Simulation summary

formula  symmetry  case  functional  remark  result  experimental value
Ca2Al2SnSi6O18(OH)2·2H2O  P21/c  -  DFT-r2SCAN  -  energy above hull 0.0 meV/atom; cohesive energy 5.65 eV/atom; density 2.89 g/cm³; formation energy with spin-orbit coupling -2.597 eV/atom  density 2.93 g/cm³ (eakerite, calculated from X-ray cell)
Y4MgCu5  P4/mmm  -  DFT-r2SCAN  -  plasma frequency 4.65 eV; rms Fermi velocity 5.42 ×10⁵ m/s; resistivity times mean free path 13.1 ×10⁻¹⁶ Ω m²; lowest plasma frequency 4.18 eV; highest plasma frequency 4.87 eV; resistivity times mean free path along best axis 11.8 ×10⁻¹⁶ Ω m²  -
InAs0.9375Sb0.0625/In0.0625Al0.9375As0.5625Sb0.4375 on GaSb(001)  -  -  HSE06+SOC  -  electron barrier from the first layer into the second 1.07 eV; hole barrier from the first layer into the second 0.00673 eV; calculated first layer's gap 0.208 eV; calculated second layer's gap 1.28 eV  -
Bi6TeO12  R-3  Fe at the Te position  r2SCAN+rVV10 with HSE06 band edges  further charges may be stable  transition level above valence band (+2/+1) 0.57 eV; transition level below conduction band (+2/+1) 2.96 eV; transition level above valence band (+1/-1) 0.74 eV; transition level below conduction band (+1/-1) 2.79 eV; transition level above valence band (-1/-2) 1.46 eV; transition level below conduction band (-1/-2) 2.06 eV  -
La6MnBi2  P-62m  -  r2SCAN+rVV10  -  electrons per atom (filled shells, Bi 6s) 1.6; band centre from the Fermi level (filled shells, Bi 6s) -10.90 eV; electrons per atom (filled shells, Bi 6p) 3.6; band centre from the Fermi level (filled shells, Bi 6p) -2.53 eV  -
LaBiO3(0001) slab  R-3  9.9 Å thick film  SevenNet-l3i5 (machine-learned potential)  -  surface energy 0.8 J/m²  -
alpha-beryllium chloride  -  electron carriers  r2SCAN+SOC  -  highest power factor over relaxation time (with a coefficient of at least 100 microvolt per K, 300 K) 3.3 ×10¹⁰ W/(m K² s); highest power factor over relaxation time (with a coefficient of at least 100 microvolt per K, 600 K) 18 ×10¹⁰ W/(m K² s)  -
ZnIn2SnAs4  I-42m  As vacancy  the study of a defect in DD-RSH-CAM (with r2SCAN+rVV10's lattice and size correction)  -  defect's acceptor level by DD-RSH-CAM, above the valence-band top 0.52 eV; distance of the anion vacancy's deepest level from a band edge, by DD-RSH-CAM 0.26 eV; defect's donor level by DD-RSH-CAM, below the conduction-band bottom 0.26 eV  -
Mn(OH)F  P-3m1  -  r2SCAN+U+rVV10  -  energy of formation -2.0 eV per atom  -
Ba2SrSb2  P4/mbm  -  r2SCAN+rVV10  -  field gradient Vzz (Ba) -11.3 ×10²¹ V/m²; field gradient's asymmetry (Ba) 0.07; quadrupole coupling size (Ba) 64.6 MHz; highest NQR line (Ba) 32.3 MHz; field gradient Vzz (Sr) 15.2 ×10²¹ V/m²; field gradient's asymmetry (Sr) 0.00  -
LiAg3I4  I-42m  +1% (001) biaxial strain  DFT-HSE06  -  calculated band gap 3.1 eV  -
Nb4O5  Cmmm  element: Li  DFT-r2SCAN  -  capacity on filling it with Li 115 mAh/g  -
PtTiO4  Cmmm  -  DFT-r2SCAN  -  calculated least direct gap 0.12 eV  -
SrZn2MnF8  I-4  -  r2SCAN+U  -  site moments (Mn) 4.41 μB  -
post-perovskite sodium nickel fluoride  -  neutral F vacancy (site 1 of 2), 30-site supercell  HSEsol  not the ground state  calculated gap between filled and empty levels 1.817 eV; net spin moment of the cell 11 μB; largest spin moment on one atom 1.780 μB  -
Ti2TaWN2  P4mm  -  TM  -  energy of formation -0.6 eV per atom  -
Cu4O3  I41/amd  uniaxial [100] strain of +1.5%, laterally clamped  MACE-MPA-0 (machine-learned potential)  -  energy relative to the unstrained cell 1.222 meV/atom; uniaxial stress, positive in tension 2.093 GPa  -
Sc6RhSn2  P-62m  -  DFT-r2SCAN  -  colour CIELAB (L*) 72; colour CIELAB (a*) -3; colour CIELAB (b*) 3; colour CIELAB (C*) 4  -
CsCd3Br7  C2/m  -  r2SCAN+rVV10  -  distance to the next valence band 0.02 eV  -
C3H5N13O2  C2/c  -  r2SCAN+rVV10  -  mean electron mass 6.40 electron masses  -
Os (0001)/Ta-terminated TaN (10−11) (tungsten carbide structure) interface  -  -  r2SCAN+rVV10  -  work of separation 5.11 J/m²; work of adhesion (at most twice the metal's surface energy) 5.11 J/m²; contact angle 66.3 degrees; spacing 2.34 Å  -
Mg2Ga2SeS4  P-3m1  -  r2SCAN+rVV10  -  bulk over shear modulus 1.73; longitudinal sound speed 4.79 km/s; transverse sound speed 2.74 km/s; mean sound speed 3.05 km/s; Debye temperature 331 K; minimum lattice thermal conductivity 0.76 W/(m K)  -
IrAgZn2  Fm-3m  -  DFT-r2SCAN  -  unscreened plasma energy of free electrons 7.17 eV; lowest plasmon 13.07 eV; plasmonic quality −ε1/ε2 at 633 nm 0.62; sunlight absorbed by an opaque piece 30 %; daylight through a 10 nm film 33 %; mean interband ε2 from 800 to 2500 nm 19  -
film of GeSe (100) on TiO2 (100) [P42/mnm]  -  -  r2SCAN+rVV10  -  work of separation 0.272 J/m²; shortest distance across 2.83 Å; interface dipole -0.386 eV  -
Na2FeTeO6  R3  -  r2SCAN+U  -  sizes of spin moments (with spin-orbit coupling, Fe) 3.41 μB; net spin moment (with spin-orbit coupling) 4.00 μB per formula unit  -
RbGd3F10  P63mc  -  DFT-r2SCAN  -  rms displacement along one axis at 0 K (Rb) 0.054 Å; rms displacement along one axis at 0 K (Gd) 0.031 Å; rms displacement along one axis at 0 K (F) 0.065 Å  -
CaCuGe2O6  P21/c  -  r2SCAN+U  -  energy above hull 26 meV/atom; density 4.87 g/cm³  -
Sr3In5(010) slab  Cmcm  top layer 2 Sr, then 2 In  DFT-r2SCAN  -  work function 2.8 eV  -
P6/mmm YB2(10-10) on Fm-3m HfC(100), fit 2  -  -  r2SCAN+rVV10  -  work of separation 4.79 J/m²; shortest distance across 1.54 Å; contact potential 0.701 eV  -
RbNbF5  C2/c  -  DFT-r2SCAN  -  energy above hull 61 meV/atom; cohesive energy 4.91 eV/atom; density 3.52 g/cm³  -
Mg3In4  Cmmm  -  DFT-r2SCAN  -  shear modulus 19.0 GPa; Young's modulus 50.3 GPa; Poisson ratio 0.32; density 5.43 g/cm³; hydrostatic bulk modulus 46.4 GPa; universal anisotropy index 0.37  -
WPdNi2Ge2  P4mm  -  DFT-PBEsol  -  density of states within about 0.2 eV of the Fermi level 0.770 states/eV per atom  -